LaAlMoO6 (space group P312, #149) | r2SCAN meta-GGA | E_hull 69 meV per atom | cohesive energy E_c 6.30 eV atom⁻¹ | ρ_calc 5.19 g/cm3
MnCu2Sn (space group I4/mmm, #139) | PBEsol+DMFT (remark: not the ground state) | highest long-lived on-site d-electron moment in the paramagnetic (PM) phase 3.297 μB | largest instantaneous d-shell moment m_inst 3.461 μB